* SrPt (P63/mmc): DFT (r2SCAN) Re(ε) at 633 nm 0.67, imaginary part of the dielectric constant at a wavelength of 633 nm 4.8
* monoclinic Ti₂RhSi₂ (#12): DFT (r2SCAN) Re(ε) at 633 nm 2.3, imaginary part of the dielectric constant at a wavelength of 633 nm 22
* hexagonal MgRhB (#180): DFT (r2SCAN) Re(ε) at 633 nm 7.4, imaginary part of the dielectric constant at a wavelength of 633 nm 20
* Hf3Au4 (I4/mmm): DFT (r2SCAN) Re(ε) at 633 nm 8.4, imaginary part of the dielectric constant at a wavelength of 633 nm 19
* ZrIr2Si2 (I4/mmm): DFT (r2SCAN) Re(ε) at 633 nm 1.2, imaginary part of the dielectric constant at a wavelength of 633 nm 16
* HfAuZn11 (C2/m): DFT (r2SCAN) Re(ε) at 633 nm -1.9, imaginary part of the dielectric constant at a wavelength of 633 nm 28
* Au6Ga2Sn (C2/m): DFT (r2SCAN) Re(ε) at 633 nm -17, imaginary part of the dielectric constant at a wavelength of 633 nm 17
* hexagonal YbIn₂ (#194): DFT (r2SCAN) Re(ε) at 633 nm 21, imaginary part of the dielectric constant at a wavelength of 633 nm 47
* tetragonal La₂MgBi (#123): r2SCAN+rVV10 Re(ε) at 633 nm 7.3, imaginary part of the dielectric constant at a wavelength of 633 nm 23
* tetragonal Sc₅Cu₄In (#123): DFT (r2SCAN) Re(ε) at 633 nm -0.37, imaginary part of the dielectric constant at a wavelength of 633 nm 10
* Au10Zn6Ga (P-31m): DFT (r2SCAN) Re(ε) at 633 nm -17, imaginary part of the dielectric constant at a wavelength of 633 nm 15
* Ni3Zn2Ga (P-3m1): DFT (r2SCAN) Re(ε) at 633 nm -5.1, imaginary part of the dielectric constant at a wavelength of 633 nm 11
* TaMnAl2 (P4mm): DFT (r2SCAN) Re(ε) at 633 nm 22, imaginary part of the dielectric constant at a wavelength of 633 nm 24
* ScAlGe2 (I4/mmm): DFT (r2SCAN) Re(ε) at 633 nm 2.9, imaginary part of the dielectric constant at a wavelength of 633 nm 32
* La3IrPd2 (Cmmm): DFT (r2SCAN) Re(ε) at 633 nm 4.4, imaginary part of the dielectric constant at a wavelength of 633 nm 19
* PtBi2S (R-3m): DFT (r2SCAN) Re(ε) at 633 nm -2.2, imaginary part of the dielectric constant at a wavelength of 633 nm 26
* orthorhombic Sc₆Ni₅Ga (#65): DFT (r2SCAN) Re(ε) at 633 nm 1.4, imaginary part of the dielectric constant at a wavelength of 633 nm 7.4
* LaCu11Ga (C2/m): DFT (r2SCAN) Re(ε) at 633 nm -12, imaginary part of the dielectric constant at a wavelength of 633 nm 15
* tetragonal La₂MgCoZn (#123): DFT (r2SCAN) Re(ε) at 633 nm -6.3, imaginary part of the dielectric constant at a wavelength of 633 nm 14
* cubic Ni₈IrS₈ (#225): DFT (r2SCAN) Re(ε) at 633 nm 0.24, imaginary part of the dielectric constant at a wavelength of 633 nm 23
* orthorhombic LiAu₅ (#65): DFT (r2SCAN) Re(ε) at 633 nm -14, imaginary part of the dielectric constant at a wavelength of 633 nm 7.2
* hexagonal CaPt₂B (#180): DFT (r2SCAN) Re(ε) at 633 nm 1.3, imaginary part of the dielectric constant at a wavelength of 633 nm 22
* monoclinic Ti₅NbC₃ (#12): DFT (r2SCAN) Re(ε) at 633 nm 6.0, imaginary part of the dielectric constant at a wavelength of 633 nm 15
* HfTiMoCu (F-43m): DFT (r2SCAN) Re(ε) at 633 nm -3.4, imaginary part of the dielectric constant at a wavelength of 633 nm 24